First-principles data

## alpha-ZrSi (space group Pnma)
PET-OMAD-S (machine-learned potential) results
cell volume V: 138.3 Å³
number of atoms in the cell: 8

## PbCu16Be7SnSi7Te32 (space group P-42m)
HSEsol results
unit-cell volume (64 atoms): 1617 Å³

## Ti2ScN (space group R-3m)
N12 results
unit cell volume (hexagonal axes, Z = 3): 175.5 Å³
volume per atom: 14.62 Å³

## monoclinic Sc₄AlN₅ (space group C2/m)
PET-MAD-S 1.6 (machine-learned potential) results
unit cell volume: 214.0 Å³
number of formula units Z: 2